Simulation summary

Within r²SCAN+D3(BJ), InAlSb2 (space group P-4m2) is found to have a cell volume V (4 atoms) of 126.0 Å³ and a volume per atom of 31.49 Å³.
Within LDA, Ta3Al (space group Pm-3n) is found to have a volume of the unit cell (8 atoms) of 134.0 Å³.
rhombohedral Ba3NiRh (space group R3m) was studied in r²SCAN+rVV10, where its unit-cell volume (hexagonal axes) equals 582.2 Å³ and its number of formula units Z equals 3.
Within r2SCAN, ZrMo3C4 (space group I4/mmm) is found to have a volume of the unit cell (Z = 2) of 174.8 Å³ and a volume per atom of 10.92 Å³.
Within r2SCAN, tetragonal Ca2HfS4 (space group I4/mmm) is found to have a volume of the conventional unit cell of 341.2 Å³ and a number of atoms in the cell of 14.
Within PET-OMat-S (machine-learned potential), rhombohedral Ag2AuBiCa4 (space group R-3m) is found to have a cell volume V (hexagonal axes) of 641.2 Å³ and a number of formula units Z of 3.
Within PBEsol, tetragonal Cu4SnTe4 (space group I-42m) is found to have a cell volume of 430.1 Å³ and a number of formula units Z of 2.
Within PET-OMat-S (machine-learned potential), monoclinic C5Ta3W2 (space group C2/m) is found to have a volume of the conventional unit cell (20 atoms) of 218.8 Å³ and a volume per atom of 10.94 Å³.
Within r2SCAN, cubic FeH6Y2 (space group Fm-3m) is found to have a conventional cell volume of 332.3 Å³ and a number of formula units Z of 4.
Within r2SCAN, rhombohedral AsPa2S (space group R-3m) is found to have a cell volume (hexagonal axes) of 269.3 Å³ and a number of formula units Z of 3.
monoclinic As3Cd2PSi2 (space group C2) was studied in vdW-DF-C09, where its cell volume V equals 371.4 Å³, its number of formula units Z equals 2 and its volume per atom equals 23.21 Å³.
Within PBEsol, monoclinic ClEuO3Ti (space group C2/m) is found to have a volume of the conventional unit cell (Z = 4) of 362.2 Å³ and a volume per atom of 15.09 Å³.